First-principles data

We ran SevenNet-0 (machine-learned potential) on PtCuF4 [Immm] and found that its unit-cell volume (Z = 2) is 168.2 Å³. We ran PET-OMat-S (machine-learned potential) on Nb2Mn2Ni2AlGa [P-4m2] and found that its unit cell volume is 108.1 Å³, its number of formula units Z is 1 and its volume per atom is 13.51 Å³. We ran r²SCAN on AgAlS2 [R-3m] and found that its cell volume V (hexagonal axes, Z = 3) is 234.9 Å³ and its volume per atom is 19.58 Å³. When NaSrBr2Cl [Cmcm] is calculated with r2SCAN+rVV10, the unit cell volume is 552.6 Å³, the number of formula units Z is 4 and the volume per atom is 27.63 Å³. We ran r2SCAN+rVV10 on Cu2Ga2Te3Se [C2] and found that its cell volume V is 407.8 Å³ and its number of formula units Z is 2. When YTiPdCu [F-43m] is calculated with r²SCAN, the unit cell volume is 293.4 Å³, the number of atoms in the cell is 16 and the volume per atom is 18.34 Å³. We ran PET-OMat-S (machine-learned potential) on InAsS2 [C2/m] and found that its volume of the unit cell (16 atoms) is 421.1 Å³. We ran r²SCAN on Fe2Si [P-3m1] and found that its volume of the unit cell (6 atoms) is 63.36 Å³ and its volume per atom is 10.56 Å³. When ordered K2Hg0.5Cd0.5Te [R-3m] is calculated with r2SCAN+rVV10, the volume of the conventional unit cell (hexagonal axes) is 835.4 Å³ and the number of atoms in the cell is 24. When CsZr3N4 [P6_3/mmc] is calculated with r2SCAN+rVV10, the volume of the unit cell (Z = 2) is 233.3 Å³. When Cs2AuICl6 [C2/m] is calculated with r2SCAN+rVV10, the cell volume (Z = 2) is 673.6 Å³. We ran r²SCAN on Zr3TiMn8 [P1] and found that its unit cell volume is 192.6 Å³ and its number of formula units Z is 1. When Ca3Hf3Ge2C2 [P-4m2] is calculated with PET-MAD-S 1.6 (machine-learned potential), the cell volume is 195.0 Å³, the number of atoms in the cell is 10 and the volume per atom is 19.50 Å³. When MgCd3Zn2S6 [P3m1] is calculated with r²SCAN, the unit cell volume is 275.4 Å³ and the number of formula units Z is 1. When MgZnSe2 [P4/mmm] is calculated with PBEsol, the cell volume is 79.35 Å³ and the number of formula units Z is 1. We ran PET-OMat-S (machine-learned potential) on Ti2MnOs [Fm-3m] and found that its volume of the conventional unit cell is 226.1 Å³, its number of formula units Z is 4 and its volume per atom is 14.13 Å³. When Pb6S5Te [C2/m] is calculated with AM05, the volume of the conventional unit cell is 653.7 Å³ and the number of formula units Z is 2. When Ti2CO2 [P-6m2] is calculated with r2SCAN+rVV10, the unit-cell volume (5 atoms) is 59.30 Å³. When NaB3O5 [P2_1/c] is calculated with HSE06, the cell volume V is 1202 Å³, the number of atoms in the cell is 108 and the volume per atom is 11.13 Å³. When ScAl3O6 [R-3] is calculated with r²SCAN, the cell volume (hexagonal axes, Z = 6) is 556.2 Å³ and the volume per atom is 9.270 Å³. When Fe5Co3 [P4/mmm] is calculated with r²SCAN, the volume of the unit cell is 91.76 Å³ and the number of atoms in the cell is 8. When ordered GaTe0.25Se0.25S0.5 [P3m1] is calculated with SevenNet-l3i5+D3(BJ) (machine-learned potential), the unit cell volume (8 atoms) is 197.8 Å³ and the volume per atom is 24.72 Å³. When TiSeO5 [C2/c] is calculated with PET-OMat-S (machine-learned potential), the cell volume (Z = 4) is 393.2 Å³. When Zr2PdSi2 [P4/mbm] is calculated with r²SCAN, the unit cell volume is 169.4 Å³ and the number of formula units Z is 2.